## amorphous Si0.3333O0.6667, holes trapped by the film itself, site average
HSE06 results
remark: this method failed its lab check; a learned potential made the glass; HSE06 spreads holes too much in silica; often metastable
(+/0) donor level above the valence band: -0.05 eV
(+/0) donor level below the conduction band: 7.54 eV

## P4/nmm ZrSiS(001) on Ama2 Sr2SnS4(100)
r2SCAN+rVV10 with HSE06 band edges results
remark: this method failed a lab check: a barrier's change between two metals on one substrate
Ec − EF at the interface: 2.33 eV
EF − Ev at the interface: 1.26 eV

## YMn2Ga5 in I4/mmm
r2SCAN results
modulus of elasticity in shear: 60.0 GPa
Young's modulus E: 145 GPa
negative ratio of transverse to axial strain: 0.21
D_calc: 6.81 g/cm^3
bulk modulus under hydrostatic loading: 82.6 GPa
Ranganathan–Ostoja-Starzewski anisotropy index: 0.08

## 1T-VCl2
RPBE results
remark: it relaxed far from the starting structure
E_form: -1.2 eV atom⁻¹
experiment: formation enthalpy = -110 kcal/mol, or -1.59 eV/atom (CdI2 type, 298 K)

## BaN2H6Br2 in No. 166
r2SCAN+rVV10 results
distance between the nearest nitrogen and hydrogen atoms: 1.02 Å
distance between the nearest hydrogen and bromine atoms: 2.73 Å
distance between the nearest barium and nitrogen atoms: 2.94 Å

## ZnAg2F6 in No. 14
r2SCAN results
Vzz at the Ag nucleus: -18.0 ×10²¹ V/m²
asymmetry parameter η of the Ag EFG tensor: 0.30
Vzz at the Zn nucleus: 4.79 ×10²¹ V/m²
asymmetry parameter η of the Zn EFG tensor: 0.59
size of the Zn NMR quadrupolar coupling CQ: 14.1 MHz
highest NQR transition frequency for Zn: 4.00 MHz

## Au9PdPt2 in No. 123, neutral Au-on-Pt antisite, 24-atom supercell
PBEsol results
density of states within about 0.4 eV of the Fermi energy: 0.368 states/eV per atom

## CuSbTe2 in No. 166
r2SCAN results
D_calc: 5.135 g/cm^3
average nearest-neighbor distance ⟨dNN⟩: 2.578 Å
a: 4.497 Å
c lattice constant: 24.40 Å
average distance from Sb to its 6 nearest neighbors: 3.079 Å
experiment: a = 4.22, c = 29.9 Å (Bi2Te3-like hexagonal, 298 K)

## W2BiAgO8 in No. 82
r2SCAN results
calculated minimum direct band gap with spin-orbit coupling: 2.21 eV

## cubic InAs(110)/cubic InP(110)
r2SCAN+rVV10 results
remark: this method missed its lab check
CBO (InAs relative to InP): -0.66 eV
experiment: the interface of InP with InAs: conduction band offset = 0.5 eV (InP's edge is the higher)

## cubic Sn2Bi2O7
r2SCAN results
average electronic dielectric constant: 5.39

## GaZnHf in No. 74
r2SCAN results
D(EF) with spin-orbit interaction: 0.48 per eV per atom

## Pd4K2P3 in No. 119
linear response in r2SCAN results
electron-phonon coupling constant: 1.49

## Hg2GePo4 in No. 82
r2SCAN+rVV10 results
calculated SOC-corrected band gap: 0.00 eV

## Cs3BP2 in No. 15
r2SCAN+rVV10 results
F_vib including zero-point energy at 50 K: 33 meV per atom
F_vib including zero-point energy at 100 K: 25 meV per atom
F_vib including zero-point energy at 200 K: -6 meV per atom
F_vib including zero-point energy at 298 K: -46 meV per atom
F_vib including zero-point energy at 600 K: -212 meV per atom
F_vib including zero-point energy at 1000 K: -489 meV per atom

## In6NiMgBa2 in No. 166
r2SCAN results
Ba 5d projected DOS at the Fermi level (states/eV per Ba atom): 0.40
Ni 3d projected DOS at the Fermi level (states/eV per Ni atom): 0.45
In 5s projected DOS at the Fermi level (states/eV per In atom): 0.078
In 5p projected DOS at the Fermi level (states/eV per In atom): 0.33

## a-Mg0.6P0.4O1.6 on Si
r2SCAN with hybrid band edges results
remark: a learned potential made the glass; this method failed its lab check
CBO (Mg0.6P0.4O1.6 relative to Si): 3.05 eV
VBO (Si relative to Mg0.6P0.4O1.6): 4.231 eV

## Cu2HfSc3 in No. 99
SevenNet-l3i5 (machine-learned potential) results
atomic volume: 19 Å³ per atom

## Al5Ni3Pt2 in No. 10, (110) slab, thickness t = 8.2 Å
HSE06 results
calculated E_gap: 0.0 eV

## Al2SrTe4 in No. 125
r2SCAN+rVV10 results
distance between the nearest aluminum and tellurium atoms: 2.63 Å
distance between the nearest strontium and tellurium atoms: 3.49 Å

## BiCeNSe2 in No. 129
r2SCAN+rVV10 results
E_form: -1.2 eV atom⁻¹

## SrAgGa in P-6m2, (10-10) surface, ending in Sr over Ga
r2SCAN results
WF: 2.6 eV

## NbWTiC3 in P3m1, on the lattice of NbWSiC3
PBEsol results
remark: without LO-TO splitting
highest phonon wavenumber at q = 0 (without LO–TO splitting): 756 cm-1

## Zn2AuSr2 in No. 38
r2SCAN results
atomic volume: 27 Å³ per atom